Calculated properties

## Mo₂InTl₃O₈ (C2, #5)
r2SCAN+rVV10 results
total spin moment per formula unit: 0.00 μB

## FeZrCa₂O₆ (Fm3̄m, #225)
PBEsol results
remark: another spin order may be lower
net magnetisation per formula unit: 2.0 μ_B

## CoCuHg4 (P6222)
PBE results
remark: another spin order may be lower
total spin moment: 1.0 μB/formula unit

## RbOH·4H₂O (Amm2, #38)
r2SCAN+rVV10 results
total spin moment: 0.00 μB/formula unit

## HfCo4Pt (F-43m)
LAK results
remark: another spin order may be lower
magnetic moment: 7.35 μB/formula unit

## In₂SrAs₂ (R3̄m, #166)
r²SCAN results
magnetic moment per formula unit: 0.00 μB

## Pt3AsSe5 (P31m)
r²SCAN results
magnetic moment per formula unit: 0.00 μB

## V₃TiO₆ (R3, #146)
r²SCAN results
remark: the magnetic order is undecided
magnetic moment: 0.00 μB per formula unit

## Bi₄MgLa₂ (P4̄m2, #115)
r²SCAN results
magnetic moment: 0.00 μB per formula unit

## ThPt3 (R-3m)
r²SCAN results
magnetic moment: 0.00 μB/formula unit

## VHf₃O₈ (Cm, #8)
r²SCAN results
remark: another spin order may be lower
net moment: 1.00 μB/formula unit

## Au₂MnMg (P4/mmm, #123)
mBEEF results
remark: other calculations of this phase find no net moment
total magnetic moment per formula unit: 4.38 μB

## cesium chlorochromate (CsCrO₃Cl) (Pnma, #62)
r²SCAN results
magnetic moment: 0.00 μB per formula unit

## La₂Sr₂O₅ (Cmce, #64)
r2SCAN+rVV10 results
total magnetic moment: 0.00 μB per formula unit

## CuN₂H₆Br (C2/c, #15)
r2SCAN+rVV10 results
net magnetic moment: 0.00 μB per formula unit

## NiWO4 (P2/c)
PBEsol+U results
remark: other calculations of this phase find no net moment
magnetic moment: 2.00 μB per formula unit

## GeAs₄O₁₂ (Pbcn, #60)
HSEsol results
net magnetic moment: 0.00 μB per formula unit

## Ni₁₁Zr₉ (I4/m, #87)
PBE results
net moment per formula unit: 0.00 μB

## GaMoTi₂ (Fm3̄m, #225)
r²SCAN results
net magnetic moment: 0.00 μB per formula unit

## ZnNi₉Sb₂ (P4/mmm, #123)
r²SCAN results
total magnetic moment per formula unit: 0.93 μB

## CoGa2 (Cmcm)
r²SCAN results
magnetic moment: 0.00 μB per formula unit

## NiFe₃P₄ (Pm, #6)
r²SCAN results
total magnetic moment: 1.62 μB/formula unit

## triiron boride (Fe₃B) (I4̄2m, #121)
r²SCAN results
net magnetic moment: 7.19 μB per formula unit

## disilicon tritelluride (Si₂Te₃) (P3̄1m, #162)
r2SCAN+rVV10 results
total spin moment: 0.00 μB per formula unit